First-principles data

CoGaSn (space group Pnma) by PBEsol+DMFT at 600 K with a fixed double counting -> proportion of states on the magnetic ions at the poorer edge of the DMFT band gap, defined as 0 if the gap is absent or set by a broad band 0.00 %, electronic heat capacity coefficient by DMFT 6.72 mJ/(mol K²)
potassium lithium hafnium chloride KLiHfCl6 (space group P-31c) by r2SCAN+rVV10 -> vibrational entropy S_vib at T = 50 K 60.3 J/(mol K), vibrational entropy S_vib at T = 100 K 137.7 J/(mol K), vibrational entropy S_vib at T = 200 K 257.4 J/(mol K), vibrational entropy S_vib at T = 298 K 338.4 J/(mol K), vibrational entropy S_vib at T = 600 K 489.6 J/(mol K), vibrational entropy S_vib at T = 1000 K 603.0 J/(mol K)
intermetallic Ba3Rh (space group Immm) by PBEsol+DMFT at 600 K with a fixed double counting -> proportion of states on the magnetic ions at the poorer edge of the DMFT band gap, defined as 0 if the gap is absent or set by a broad band 0.00 %, electronic heat capacity coefficient by DMFT 6.72 mJ/(mol K²)
intermetallic CoAgAl2 (space group P4/mmm) by r²SCAN -> E_hull 43 meV atom⁻¹, cohesive energy (E_coh) 3.98 eV atom⁻¹, electronic DOS g(E_F) 0.22 per eV per atom, unenhanced Sommerfeld coefficient γ 2.04 mJ/(mol K²), ρ 6.65 g cm⁻³
ordered Hf0.8Zr0.2Mn (space group P4/mmm) by PBEsol+DMFT -> electronic specific-heat coefficient γ 19.318 mJ/(mol K²)
barium iron titanium oxide Ba4FeTi2O10 (space group Cmce) by r2SCAN+U -> heat capacity at 50 K and constant volume 76 J/(mol K), heat capacity at 100 K and constant volume 165 J/(mol K), heat capacity at 200 K and constant volume 282 J/(mol K), heat capacity at 298 K and constant volume 342 J/(mol K), heat capacity at 600 K and constant volume 400 J/(mol K), heat capacity at 1000 K and constant volume 415 J/(mol K)
Zr6FeS2 (space group Pnnm) by r²SCAN -> E_hull 13 meV atom⁻¹, cohesive energy (E_coh) 5.82 eV atom⁻¹, electronic DOS g(E_F) 0.71 per eV per atom, unenhanced Sommerfeld coefficient γ 15.12 mJ/(mol K²), ρ 6.43 g cm⁻³
intermetallic Nb5Au3 (space group P4/mmm) by PBEsol+DMFT -> electronic specific-heat coefficient γ 14.696 mJ/(mol K²)
intermetallic FeNi14Ru (space group Amm2) by r²SCAN -> E_hull 64 meV atom⁻¹, cohesive energy (E_coh) 4.73 eV atom⁻¹, electronic DOS g(E_F) 1.02 per eV per atom, unenhanced Sommerfeld coefficient γ 38.7 mJ/(mol K²), ρ 9.32 g cm⁻³
intermetallic YSc6Zr3 (space group P2_1/m) by r²SCAN -> E_hull 113 meV atom⁻¹, cohesive energy (E_coh) 4.43 eV atom⁻¹, electronic DOS g(E_F) 1.22 per eV per atom, unenhanced Sommerfeld coefficient γ 28.7 mJ/(mol K²), ρ 4.15 g cm⁻³
ruthenium palladium nickel silicide RuPd4NiSi3 (space group Amm2) by PBEsol+DMFT -> electronic specific-heat coefficient γ 10.854 mJ/(mol K²)
yttrium platinum gallium germanide Y2Pt4GaGe3 (space group P-4m2) by r²SCAN -> E_hull 4 meV atom⁻¹, cohesive energy (E_coh) 5.53 eV atom⁻¹, electronic DOS g(E_F) 0.49 per eV per atom, unenhanced Sommerfeld coefficient γ 11.5 mJ/(mol K²), ρ 11.27 g cm⁻³, energy of formation including the spin-orbit interaction -0.967 eV atom⁻¹
barium sulfide BaS9 (space group P1), element: Ba by r2SCAN, harmonic -> ratio of upper to lower edge energy of the lowest-energy phonon gap with the r2SCAN meta-GGA (taken as 1 if gapless) 1.05, DFT-r2SCAN zero point energy 38.8 meV atom⁻¹, vibrational entropy S_vib at 298 K (r2SCAN) 355 J/(mol K), mean vibration frequency of barium atoms with the r²SCAN meta-GGA 76 cm⁻¹, mean force constant of Ba (r2SCAN) 63 N/m
yttrium magnesium silicide Y2MgSi2 (space group P4/mbm) by r²SCAN -> E_hull 0.0 meV atom⁻¹, cohesive energy (E_coh) 4.64 eV atom⁻¹, electronic DOS g(E_F) 0.29 per eV per atom, unenhanced Sommerfeld coefficient γ 3.40 mJ/(mol K²), ρ 3.94 g cm⁻³
γ-P3N5 (space group Imm2) by r²SCAN -> vibrational entropy S_vib at T = 50 K 1.6 J/(mol K), vibrational entropy S_vib at T = 100 K 8.0 J/(mol K), vibrational entropy S_vib at T = 200 K 34.4 J/(mol K), vibrational entropy S_vib at T = 298 K 66.4 J/(mol K), vibrational entropy S_vib at T = 600 K 159.2 J/(mol K), vibrational entropy S_vib at T = 1000 K 248.0 J/(mol K)
vanadium gallium antimonide V6GaSb (space group Amm2) by r²SCAN -> E_hull 76 meV atom⁻¹, cohesive energy (E_coh) 4.38 eV atom⁻¹, electronic DOS g(E_F) 0.52 per eV per atom, unenhanced Sommerfeld coefficient γ 9.84 mJ/(mol K²), ρ 7.19 g cm⁻³, energy of formation including the spin-orbit interaction -0.201 eV atom⁻¹
potassium calcium copper chloride KCaCu2Cl6 (space group P-1) by r2SCAN+rVV10 -> E_hull 83 meV atom⁻¹, cohesive energy (E_coh) 3.54 eV atom⁻¹, electronic DOS g(E_F) 0.86 per eV per atom, unenhanced Sommerfeld coefficient γ 20.4 mJ/(mol K²), ρ 2.55 g cm⁻³
GeNb2O6 (space group R3m) by r²SCAN -> heat capacity at 50 K and constant volume 30.6 J/(mol K), heat capacity at 100 K and constant volume 77.4 J/(mol K), heat capacity at 200 K and constant volume 142.2 J/(mol K), heat capacity at 298 K and constant volume 174.6 J/(mol K), heat capacity at 600 K and constant volume 207.9 J/(mol K), heat capacity at 1000 K and constant volume 217.8 J/(mol K)
intermetallic HfPd5 (space group C2/m) by r²SCAN -> E_hull 21 meV atom⁻¹, cohesive energy (E_coh) 5.10 eV atom⁻¹, electronic DOS g(E_F) 0.35 per eV per atom, unenhanced Sommerfeld coefficient γ 4.98 mJ/(mol K²), ρ 12.64 g cm⁻³, energy of formation including the spin-orbit interaction -0.618 eV atom⁻¹
intermetallic ScFe4Sn6 (space group I-42m) by r²SCAN -> E_hull 180 meV atom⁻¹, cohesive energy (E_coh) 3.79 eV atom⁻¹, electronic DOS g(E_F) 0.40 per eV per atom, unenhanced Sommerfeld coefficient γ 10.4 mJ/(mol K²), ρ 7.39 g cm⁻³, energy of formation including the spin-orbit interaction 0.053 eV atom⁻¹
B2 FeCo (space group Pm-3m) by r2SCAN, quasi-harmonic to first order, at constant pressure, with the electrons' part, if any -> r2SCAN isobaric heat capacity at 300 K 45.8 J/(mol K)
lithium copper oxide LiCuO2 (space group P2_1/c) by r2SCAN+U, harmonic, at constant volume -> harmonic lattice specific heat at T = 298 K at the r²SCAN+U level 75.6 J/(mol K)
intermetallic LaAu2In (space group Pmmn) by r²SCAN -> E_hull 16 meV atom⁻¹, cohesive energy (E_coh) 4.06 eV atom⁻¹, electronic DOS g(E_F) 0.50 per eV per atom, unenhanced Sommerfeld coefficient γ 4.72 mJ/(mol K²), ρ 11.42 g cm⁻³, energy of formation including the spin-orbit interaction -0.771 eV atom⁻¹
copper gold gallium sulfide Cu2AuGaS4 (space group I-42m) by r²SCAN -> E_hull 94 meV atom⁻¹, cohesive energy (E_coh) 3.61 eV atom⁻¹, electronic DOS g(E_F) 0.75 per eV per atom, unenhanced Sommerfeld coefficient γ 14.08 mJ/(mol K²), ρ 5.67 g cm⁻³, energy of formation including the spin-orbit interaction -0.379 eV atom⁻¹
barium lanthanum copper oxide Ba4La2Cu7O15 (space group Cmmm) by r²SCAN -> E_hull 2 meV atom⁻¹, cohesive energy (E_coh) 5.01 eV atom⁻¹, electronic DOS g(E_F) 0.20 per eV per atom, unenhanced Sommerfeld coefficient γ 12.9 mJ/(mol K²), ρ 6.47 g cm⁻³
lanthanum zirconium oxide La4Zr3O12 (space group P-1) by r²SCAN -> heat capacity at 50 K and constant volume 61 J/(mol K), heat capacity at 100 K and constant volume 169 J/(mol K), heat capacity at 200 K and constant volume 317 J/(mol K), heat capacity at 298 K and constant volume 386 J/(mol K), heat capacity at 600 K and constant volume 448 J/(mol K), heat capacity at 1000 K and constant volume 464 J/(mol K)
intermetallic Mn2Pd8Al (space group C2/m) by r²SCAN -> E_hull 27 meV atom⁻¹, cohesive energy (E_coh) 4.36 eV atom⁻¹, electronic DOS g(E_F) 0.30 per eV per atom, unenhanced Sommerfeld coefficient γ 7.8 mJ/(mol K²), ρ 10.11 g cm⁻³
Hf4W2Al3C3 (space group C2/c) by r²SCAN -> E_hull 92 meV atom⁻¹, cohesive energy (E_coh) 6.85 eV atom⁻¹, electronic DOS g(E_F) 0.29 per eV per atom, unenhanced Sommerfeld coefficient γ 8.3 mJ/(mol K²), ρ 11.07 g cm⁻³, energy of formation including the spin-orbit interaction -0.603 eV atom⁻¹
SrPdAl9 (space group P63/mmc) by r²SCAN -> E_hull 15 meV atom⁻¹, cohesive energy (E_coh) 3.77 eV atom⁻¹, electronic DOS g(E_F) 0.28 per eV per atom, unenhanced Sommerfeld coefficient γ 7.4 mJ/(mol K²), ρ 3.52 g cm⁻³
CoNi2Al2, (001) film, about 7 Å thick (on the ordered crystal's own axes), with Pt for the outermost Ni by PBEsol+DMFT -> electronic specific-heat coefficient γ 5.760 mJ/(mol K²)
intermetallic ScPtCu (space group Cmcm) by r²SCAN -> E_hull 66 meV atom⁻¹, cohesive energy (E_coh) 5.35 eV atom⁻¹, electronic DOS g(E_F) 0.43 per eV per atom, unenhanced Sommerfeld coefficient γ 3.03 mJ/(mol K²), ρ 10.85 g cm⁻³, energy of formation including the spin-orbit interaction -0.800 eV atom⁻¹
Ni5Cu4 (space group I4/mmm) by r²SCAN -> E_hull 58 meV atom⁻¹, cohesive energy (E_coh) 4.26 eV atom⁻¹, electronic DOS g(E_F) 0.95 per eV per atom, unenhanced Sommerfeld coefficient γ 20.25 mJ/(mol K²), ρ 9.30 g cm⁻³